sodium plutonium iodide (NaPuI4) in C2/m / r²SCAN+rVV10 shifted to the HSE06 gap / direct absorption onset at α = 1 μm⁻¹: 3.13 eV / computed absorption threshold measured from the band-gap energy: 0.34 eV / direct absorption onset at α = 10 μm⁻¹: 4.93 eV / optical absorption coefficient for vertical transitions at a wavelength of 589 nm: 0.00 per μm / ideal solar cell efficiency for a 0.5 μm thick absorber with direct absorption only: 2.2 %
DyTmO2(OH)2 in Pm / r²SCAN shifted to the HSE06 gap (remark: 4f levels left out) / direct absorption onset at α = 1 μm⁻¹: 6.22 eV / computed absorption threshold measured from the band-gap energy: 0.52 eV / direct absorption onset at α = 10 μm⁻¹: 6.66 eV / optical absorption coefficient for vertical transitions at a wavelength of 589 nm: 0.00 per μm / ideal solar cell efficiency for a 0.5 μm thick absorber with direct absorption only: 0.0 %
BaHg(SeO3)2 in R-3 / r²SCAN shifted to the HSE06 gap / direct absorption onset at α = 1 μm⁻¹: 4.20 eV / computed absorption threshold measured from the band-gap energy: 0.33 eV / direct absorption onset at α = 10 μm⁻¹: 4.95 eV / optical absorption coefficient for vertical transitions at a wavelength of 589 nm: 0.00 per μm / ideal solar cell efficiency for a 0.5 μm thick absorber with direct absorption only: 0.0 %
Cd2NiTeO6 in P21/c / r²SCAN+U shifted to the HSE06 gap / direct absorption onset at α = 1 μm⁻¹: 3.90 eV / computed absorption threshold measured from the band-gap energy: 1.04 eV / direct absorption onset at α = 10 μm⁻¹: 4.43 eV / optical absorption coefficient for vertical transitions at a wavelength of 589 nm: 0.00 per μm / ideal solar cell efficiency for a 0.5 μm thick absorber with direct absorption only: 0.6 %
Mg5Al(OH)13·4H2O in P1 / r²SCAN+rVV10 shifted to the HSE06 gap / direct absorption onset at α = 1 μm⁻¹: 5.28 eV / computed absorption threshold measured from the band-gap energy: 0.32 eV / direct absorption onset at α = 10 μm⁻¹: 8.20 eV / optical absorption coefficient for vertical transitions at a wavelength of 589 nm: 0.00 per μm / ideal solar cell efficiency for a 0.5 μm thick absorber with direct absorption only: 0.0 %
BiIBr4 in C2/c / r²SCAN+rVV10 shifted to the HSE06 gap / direct absorption onset at α = 1 μm⁻¹: 3.07 eV / computed absorption threshold measured from the band-gap energy: 0.38 eV / direct absorption onset at α = 10 μm⁻¹: 3.66 eV / optical absorption coefficient for vertical transitions at a wavelength of 589 nm: 0.00 per μm / ideal solar cell efficiency for a 0.5 μm thick absorber with direct absorption only: 3.6 %
alpha-YPS in P-1 / r²SCAN shifted to the HSE06 gap / direct absorption onset at α = 1 μm⁻¹: 6.87 eV / computed absorption threshold measured from the band-gap energy: 0.33 eV / direct absorption onset at α = 10 μm⁻¹: 7.62 eV / optical absorption coefficient for vertical transitions at a wavelength of 589 nm: 0.00 per μm / ideal solar cell efficiency for a 0.5 μm thick absorber with direct absorption only: 0.0 %
GdTbO2Se in P3m1 / r²SCAN shifted to the HSE06 gap (remark: 4f levels left out) / direct absorption onset at α = 1 μm⁻¹: 3.92 eV / computed absorption threshold measured from the band-gap energy: 0.76 eV / direct absorption onset at α = 10 μm⁻¹: 4.58 eV / optical absorption coefficient for vertical transitions at a wavelength of 589 nm: 0.00 per μm / ideal solar cell efficiency for a 0.5 μm thick absorber with direct absorption only: 0.3 %
rubidium manganese iron hydride (Rb2MnFeH6) in P-3m1 / r²SCAN shifted to the HSE06 gap / direct absorption onset at α = 1 μm⁻¹: 3.16 eV / computed absorption threshold measured from the band-gap energy: 0.19 eV / direct absorption onset at α = 10 μm⁻¹: 3.42 eV / optical absorption coefficient for vertical transitions at a wavelength of 589 nm: 0.00 per μm / ideal solar cell efficiency for a 0.5 μm thick absorber with direct absorption only: 2.9 %
GeF3 in P42/mcm / r²SCAN shifted to the HSE06 gap / direct absorption onset at α = 1 μm⁻¹: 5.85 eV / computed absorption threshold measured from the band-gap energy: 0.43 eV / direct absorption onset at α = 10 μm⁻¹: 5.89 eV / optical absorption coefficient for vertical transitions at a wavelength of 589 nm: 0.00 per μm / ideal solar cell efficiency for a 0.5 μm thick absorber with direct absorption only: 0.0 %
C12H18N4O6 in P21/c / r²SCAN+rVV10 shifted to the HSE06 gap / direct absorption onset at α = 1 μm⁻¹: 3.38 eV / computed absorption threshold measured from the band-gap energy: 0.00 eV / direct absorption onset at α = 10 μm⁻¹: 3.48 eV / optical absorption coefficient for vertical transitions at a wavelength of 589 nm: 0.00 per μm / ideal solar cell efficiency for a 0.5 μm thick absorber with direct absorption only: 1.8 %
Fr3Sb2Cl9 in P-3m1 / r²SCAN+rVV10 shifted to the HSE06 gap / direct absorption onset at α = 1 μm⁻¹: 3.09 eV / computed absorption threshold measured from the band-gap energy: 0.14 eV / direct absorption onset at α = 10 μm⁻¹: 3.27 eV / optical absorption coefficient for vertical transitions at a wavelength of 589 nm: 0.00 per μm / ideal solar cell efficiency for a 0.5 μm thick absorber with direct absorption only: 3.5 %